According to r2SCAN+rVV10, orthorhombic CrMoV2 (Immm, #71) has a volume of the conventional unit cell (8 atoms) of 105.2 Å³.
At the MS1 level, tetragonal Al5Cu2Ni2Pt (P4mm, #99) shows a cell volume of 127.1 Å³ and a number of atoms in the cell of 10.
At the PBEsol level, HfTa2Rh3Zn6 (Cmm2) shows a conventional cell volume of 356.0 Å³ and a number of atoms in the cell of 24.
At the HSE12s level, monoclinic PtSi (C2/m, #12) shows a unit cell volume of 127.1 Å³ and a number of atoms in the cell of 8.
At the r²SCAN level, Ba2Ir3O8 (C2/m) shows a unit cell volume (Z = 2) of 393.1 Å³.
At the PBEsol level, MgLaYO4 (I4mm) shows a unit cell volume (Z = 2) of 176.0 Å³ and a volume per atom of 12.57 Å³.
At the r²SCAN level, cubic Zn2Ti3N (P4132, #213) shows a unit cell volume (24 atoms) of 316.0 Å³.
According to PBEsol, tetragonal Mg3BeO4 (I-42m, #121) has a unit cell volume (Z = 2) of 167.6 Å³ and a volume per atom of 10.47 Å³.